- SnSi5 (P-1): DFT-r2SCAN conventional cell volume 266.9 Å³, number of formula units Z 2, volume per atom 22.24 Å³
- Pd8SbP2 (C2/m): PET-OMAD-S (machine-learned potential) cell volume (22 atoms) 330.7 Å³
- SnHg2STe2 (P3m1): PET-MAD-S 1.6 (machine-learned potential) unit-cell volume 198.8 Å³, number of atoms in the cell 6
- SnCu₂Cl₆ (R-3): r²SCAN+D3(BJ) unit cell volume (hexagonal axes) 610.4 Å³, number of formula units Z 3
- L11 CuPt: DFT-r2SCAN volume of the unit cell (hexagonal axes, 6 atoms) 81.66 Å³, volume per atom 13.61 Å³
- PuCdLiO₅ (C2/c): r²SCAN+U unit cell volume 452.8 Å³, number of atoms in the cell 32, volume per atom 14.15 Å³
- Sn4Se3Cl2 (P-3m1): r²SCAN+rVV10 cell volume V 249.9 Å³, number of atoms in the cell 9, volume per atom 27.77 Å³
- HfSi₃C₂Ge₂ (Pm): DFT-PBE unit cell volume 122.2 Å³, number of atoms in the cell 8
- AlSc₂YN₄ (P2/m): DFT-r2SCAN volume of the conventional unit cell 92.91 Å³, number of atoms in the cell 8
- ScLaTe₃ (P3m1): PET-MAD-S 1.6+D3(BJ) (machine-learned potential) unit cell volume 195.1 Å³, number of formula units Z 1
- NiSc₃ (Cmcm): DFT-PBEsol unit cell volume 318.3 Å³, number of atoms in the cell 16
- C6H8N3O9PPb (P-1): r²SCAN+rVV10 unit-cell volume (56 atoms) 590.8 Å³